{"formula": "ZnHg3W2O8", "sg": "P1", "xc": "MACE-MPA-0+D3(BJ) (machine-learned potential)", "vt (polycrystal) [km/s]": 1.467, "θD^el [K]": 193.6}
{"formula": "Pd2PtAl", "sg": "P4/mmm", "xc": "r2SCAN", "phonon-limited in-plane resistivity ρab at 300 K [uOhm cm]": 5.118, "c-axis electron-phonon resistivity at 300 K [uOhm cm]": 9.164, "total EPC strength λ": 0.238, "average distance an electron travels between collisions at 300 K [nm]": 15.14}
{"formula": "trigonal LaTiSbO6", "sg": "P312, no. 149", "xc": "r2SCAN", "ab-plane hole mass [m_0]": 12, "mh* (∥ c) [m_0]": 4.4}
{"formula": "GaAl3Sb4", "sg": "Cc", "xc": "LDA", "theoretical largest gap near EF [eV]": 0.897, "theoretical occupied-unoccupied gap [eV]": 0.897}
{"formula": "cubic K3VSe4", "sg": "I-43m, no. 217", "xc": "DD-r2SCANH", "theoretical smallest valence-to-conduction band gap at the same k-point [eV]": 2.773}
{"formula": "monoclinic Tl2NiPu3O12", "sg": "C2/m, no. 12", "xc": "r2SCAN", "E_hull [meV/atom]": 130, "cohesive energy per atom [eV/atom]": 4.96, "crystal density [g cm⁻³]": 7.69, "ΔEf with SOC [eV/atom]": -2.101}
{"formula": "monoclinic Cs5IrO6", "sg": "C2/m, no. 12", "xc": "r2SCAN", "Curie transition temperature [K]": 51, "mean-field critical temperature [K]": 71, "asymptotic Curie temperature [K]": 71, "magnon band width [meV]": 36}
{"formula": "tetragonal HfTiO4", "sg": "I41/a, no. 88", "case": "hydrogen interstitial, at the allowed chemical potentials that minimize its formation energy", "xc": "r2SCAN with HSE06 band edges", "formation energy for EF in the middle of the band gap [eV]": 0.57}